r2SCAN+rVV10 run on TlTaS3 (space group Pnma, no. 62) finished: energy of formation = -0.96 eV per atom
r2SCAN+U+rVV10 run on CuMnVO4 (space group Cmcm, no. 63) finished: energy of formation = -1.94 eV per atom
DFT-HSE06 run on La3YTe4F4 (space group P2/m, no. 10) finished: energy of formation = -2.80 eV per atom
MACE-MPA-0 (machine-learned potential) run on SnSiFe6Ge4 (space group P6/mmm) finished: energy of formation = -0.10 eV per atom
DFT-r2SCAN run on Ru3Pd (space group Pmmn, no. 59) finished: energy of formation = 0.08 eV per atom
DFT-r2SCAN run on Sc4Pd2AuZn (space group R-3m, no. 166) finished: energy of formation = -0.76 eV per atom
DFT-r2SCAN run on RaSr4Ti5O15 (space group P4/mmm) finished: energy of formation = -3.41 eV per atom
DFT-r2SCAN run on Ir2PdGe (space group Pmc2_1, no. 26) finished: energy of formation = -0.21 eV per atom
DFT-PBEsol run on Sr4SnGeO8 (space group C2/m, no. 12) finished: energy of formation = -2.51 eV per atom
r2SCAN+D3(BJ) run on CsTaOI3Br (space group P1, no. 1) finished: energy of formation = -1.68 eV per atom
r2SCAN-L run on Sc2NiAs (space group Amm2) finished: energy of formation = -0.95 eV per atom
DFT-r2SCAN run on Nb3Be3Ga2 (space group Cmcm) finished: energy of formation = -0.36 eV per atom
r2SCAN+rVV10 run on InAlTe2 (space group I4/mcm) finished: energy of formation = -0.45 eV per atom
r2SCAN+rVV10 run on Ba3SnS4 (space group Pmm2, no. 25) finished: energy of formation = -1.94 eV per atom
DFT-r2SCAN run on TiNb2Mo5 (space group I4/mmm) finished: energy of formation = -0.10 eV per atom
r2SCAN+rVV10 run on CsAlTe2 (space group I-42d, no. 122) finished: energy of formation = -0.95 eV per atom